First-principles data

compound & symmetry & functional & result \\
\hline
RuNiSi4 & R-3m, #166 & DFT-PBEsol & unit cell volume (hexagonal axes) 499.9 Å³; number of formula units Z 6 \\
NaW7O17(PO4)2 & P1 & r²SCAN+U & cell volume V (Z = 1) 472.5 Å³ \\
La2Mg5Si3 & P4mm, #99 & BEEF-vdW & cell volume 228.3 Å³; number of formula units Z 1; volume per atom 22.83 Å³ \\
CsGaSe3 & P2_1/c, #14 & PET-OMAD-S (machine-learned potential) & cell volume V 626.5 Å³; number of atoms in the cell 20 \\